DFT results

Compound  Symmetry  Case  Theory  Remark  Result
Co2DyB2(103) surface  I4/mmm  spin-paired calculation  r2SCAN  -  surface energy σ 2.25 J/m^2
amorphous zirconia with a LaTi overlayer  -  -  r2SCAN with HSE06 band edges  a learned potential made the glass; doubtful  hole barrier height 4.32 eV
Ba2Cu2FeF12  P-1  -  r2SCAN+U  -  energy above hull (E_hull) 0.0 meV per atom; ρ_calc 5.04 g/cm3
GaYPbCl6  P42nm  -  r2SCAN+rVV10  -  energy spacing of the two uppermost valence bands 0.09 eV
SnCdLi2  Fm-3m  -  Meep, on r2SCAN  -  polarization extinction ratio (PER) of the wire grid at 365 nm 22.0 dB; 365 nm transmittance as a wire-grid polarizer 73 %
a-Zr14.7Ge12.3Hf6.3O66.7  -  -  r2SCAN with HSE06's shift  a learned potential made the glass  theoretical optical band gap Eg from the Tauc plot 5.250 eV; index of refraction at 633 nm 1.997
ZnPtGe  F-43m  -  r2SCAN  -  theoretical band gap including spin-orbit coupling 0.00 eV
TaCo2Au  P4/mmm  -  r2SCAN  -  maximum sphere-projected spin moment 1.39 μB